Q: What does rigid-ion Morse (force field) give for Ge2 O8 Si1 Sn1 (Pmmm)?
A: The volume of the unit cell is 117.4 Å³ and the number of atoms in the cell is 12.

Task: estimate the HSEsol result for rock-salt AgBr (Fm-3m).
Answer: volume of the conventional unit cell 186.2 Å³ and number of formula units Z 4